{"compound": "La₂Au₂GeIn", "space_group": "#156", "method": "rSCAN", "volume of the unit cell [Å³]": 151.6, "number of formula units Z": 1}
{"compound": "NiMnCeGe₂", "space_group": "#119", "method": "PBEsol", "volume of the unit cell (Z = 2) [Å³]": 166.9, "volume per atom [Å³]": 16.69}